1. monoclinic ZrO2 (space group P21/c), N on O's site next to Sc on Zr's site: r2SCAN meta-GGA (remark: N_O–Sc_Zr(0) is lower with its parts further apart) metastable (+/0) CTL above the VBM 1.47 eV, metastable acceptor ionization energy (0/-) 1.50 eV
2. ordered Hf0.5Zr0.5O2 (space group Pc), V_Hf defect, an ordered alloy: r2SCAN meta-GGA (remark: v_Hf can rearrange into a lower defect) metastable (2-/3-) CTL above the VBM 1.18 eV, metastable (3-/4-) CTL above the VBM 0.96 eV
3. aluminium nitride, Y_Al–Li_Al center: PBE0 (remark: the host may rearrange around Li_Al–Y_Al(+1)) metastable (+/0) CTL above the VBM 1.51 eV
4. wurtzite GaN (space group P63mc), F on N's site next to Si on Ga's site: r2SCAN meta-GGA metastable (3+/2+) CTL above the VBM 1.65 eV, metastable (2+/+) CTL above the VBM 1.33 eV
5. hexagonal La2O3 (space group P-3m1), N on O's site next to Zr on La's site: PBE0 metastable (4+/3+) CTL above the VBM 1.93 eV, metastable (3+/2+) CTL above the VBM 2.47 eV, metastable acceptor ionization energy (0/-) 5.33 eV, metastable (-/2-) CTL above the VBM 5.30 eV
6. magnesia, Li_Mg–Ga_Mg center: r2SCAN meta-GGA metastable acceptor ionization energy (0/-) 5.47 eV, metastable (-/2-) CTL above the VBM 5.19 eV
7. α-Al2O3 (space group R-3c), Hf on Al's site next to interstitial H: r2SCAN meta-GGA metastable (2+/+) CTL above the VBM 4.33 eV, metastable (+/0) CTL above the VBM 2.41 eV
8. monoclinic hafnium dioxide (space group P21/c), Ti_Hf–Ca_Hf center: r2SCAN meta-GGA metastable (-/2-) CTL above the VBM 0.38 eV
9. hafnon (hafnium orthosilicate), H_i–F_O center: r2SCAN meta-GGA metastable (2+/+) CTL above the VBM 4.61 eV, metastable (+/0) CTL above the VBM 1.49 eV, metastable acceptor ionization energy (0/-) 5.87 eV